Calculated properties

4H-SiC (space group P63mc), vanadium (V, which isn't a vacancy) on Si's site next to a vacancy of Si
functional: HSE06
remark: V_Si–v_Si(+1) can rearrange into a lower defect; V_Si–v_Si can rearrange into a lower defect; shallow levels aren't counted
highest stable charge: 1 e

monoclinic HfO2 (space group P21/c), defect pair of a Sc-on-Hf substitution and an Al-on-Hf substitution
functional: HSE06
remark: the host may rearrange around Al_Hf–Sc_Hf(0); shallow levels aren't counted
highest stable charge: 0 e

wurtzite AlN (space group P63mc), N monovacancy
functional: HSE06
remark: shallow levels aren't counted
highest stable charge: 3 e
lowest stable charge: -2 e